Calculated properties

[our DFT code (r2SCAN)] zinc-doped GaP with a dopant concentration of 10^17 cm⁻³, annealed at 475 °C after growth at 1000 °C, an anion share of 0.7 and a hydrogen partial pressure of 10^−1 bar: log₁₀ of the free-hole density n_h in cm⁻³ = 16.97, log10(compensating charge concentration [cm^-3]) = 13.31, supersaturation expressed as a chemical potential difference = -1.41 eV
[VASP (PBEsol with hybrid band edges)] 10^18.45 cm⁻³ Be-doped GaAs from growth at 660 °C and anion share 0.52: log₁₀ of the free-hole density n_h in cm⁻³ = 18.45, log10(compensating charge concentration [cm^-3]) = 13.95, supersaturation expressed as a chemical potential difference = -0.484 eV
[VASP (PBEsol with hybrid band edges)] beryllium-doped GaP containing 25 mol% GaAs, with a dopant concentration of 10^18.9 cm⁻³, after growth in 10^−1 bar of hydrogen at 800 °C and anion share 0.4 followed by annealing at 475 °C: log₁₀ of the free-hole density n_h in cm⁻³ = 18.88, log10 of the solid solubility limit in atoms/cm³ = 19.76, supersaturation expressed as a chemical potential difference = -0.200 eV
[VASP (PBEsol with hybrid band edges)] GaP–GaAs mixed crystal with 8% GaAs and Be impurities at a density of 10^19.9 cm⁻³ (growth conditions: 1000 °C, anion share 0.65): log₁₀ of the free-hole density n_h in cm⁻³ = 19.55, log10 of the solid solubility limit in atoms/cm³ = 19.47, supersaturation expressed as a chemical potential difference = 0.122 eV
[VASP (PBEsol with hybrid band edges)] Si, doped with 10^19.9 cm⁻³ B and 10^16 cm⁻³ P, grown at 1100 °C with 10^−4 bar of hydrogen, annealed at 600 °C: log₁₀ of the free-hole density n_h in cm⁻³ = 19.90, acceptor ionisation energy = 0.0274 eV, supersaturation expressed as a chemical potential difference = 0.0638 eV
[VASP (PBEsol with hybrid band edges)] Si–45% Ge alloy with zinc doping of 10^15.1 cm⁻³, grown at 700 °C under a hydrogen partial pressure of 10^−2 bar and post-annealed at 675 °C: log₁₀ of the free-hole density n_h in cm⁻³ = 15.32, supersaturation expressed as a chemical potential difference = -0.272 eV
[VASP (PBEsol)] arsenic-doped ZnTe with a dopant concentration of 10^20.47 cm⁻³, annealed at 450 °C after growth at 1000 °C, an anion share of 0.2 and a hydrogen partial pressure of 10^−1 bar: log₁₀ of the free-hole density n_h in cm⁻³ = 20.47, log10 of the solid solubility limit in atoms/cm³ = 20.49, supersaturation expressed as a chemical potential difference = -0.0149 eV
[our DFT code (r2SCAN)] 10^20.35 cm⁻³ Ta-doped WS2 from growth at 1100 °C and anion share 0.85: log₁₀ of the free-hole density n_h in cm⁻³ = 20.35, supersaturation expressed as a chemical potential difference = -0.336 eV
[our DFT code (r2SCAN)] Ge, doped with 10^20.25 cm⁻³ Ga, grown at 600 °C: log₁₀ of the free-hole density n_h in cm⁻³ = 20.25
[VASP (PBEsol with hybrid band edges)] CuI, doped with 10^15 cm⁻³ S, grown at 200 °C with anion share 0.8: log₁₀ of the free-hole density n_h in cm⁻³ = 18.71, log10(compensating charge concentration [cm^-3]) = 16.37, log10 of the solid solubility limit in atoms/cm³ = 16.70, supersaturation expressed as a chemical potential difference = -0.0800 eV
[VASP (PBEsol with hybrid band edges)] ZnTe, doped with 10^17 cm⁻³ Sb and 10^17.5 cm⁻³ S, grown at 900 °C with anion share 0.1: log₁₀ of the free-hole density n_h in cm⁻³ = 16.78, log10(compensating charge concentration [cm^-3]) = 14.69, supersaturation expressed as a chemical potential difference = -0.730 eV
[VASP (PBEsol with hybrid band edges)] WSe2, doped with 10^19.7 cm⁻³ Ta, grown at 1100 °C with anion share 0.3: log₁₀ of the free-hole density n_h in cm⁻³ = 18.72, acceptor ionisation energy = 0.158 eV, log10 of the solid solubility limit in atoms/cm³ = 20.84, supersaturation expressed as a chemical potential difference = -0.760 eV
[VASP (PBEsol with hybrid band edges)] ZnTe–CdTe mixed crystal with 10% CdTe and P impurities at a density of 10^17.9 cm⁻³ (growth conditions: 1000 °C, anion share 0.1): log₁₀ of the free-hole density n_h in cm⁻³ = 17.77, log10(compensating charge concentration [cm^-3]) = 16.13, supersaturation expressed as a chemical potential difference = -0.770 eV
[HSE06 defect energies with mass action] WS2–MoS2 mixed crystal with 20% MoS2 and Nb impurities at a density of 10^20.6 cm⁻³ (growth conditions: 1000 °C, anion share 0.8): log₁₀ of the free-hole density n_h in cm⁻³ = 20.60, supersaturation expressed as a chemical potential difference = 0.0156 eV
[VASP (PBEsol)] phosphorus-doped ZnTe containing 10 mol% CdTe, with a dopant concentration of 10^17.9 cm⁻³, after growth in 10^−1 bar of hydrogen at 950 °C and anion share 0.4 followed by annealing at 400 °C: log₁₀ of the free-hole density n_h in cm⁻³ = 18.58, acceptor ionisation energy = 0.0452 eV, log10(compensating charge concentration [cm^-3]) = 13.68, supersaturation expressed as a chemical potential difference = -0.871 eV
[VASP (PBEsol with hybrid band edges)] 10^18.8 cm⁻³ Na-doped SnSe from growth at 340 °C and anion share 1: log₁₀ of the free-hole density n_h in cm⁻³ = 18.81, log10(compensating charge concentration [cm^-3]) = 12.21, supersaturation expressed as a chemical potential difference = -0.200 eV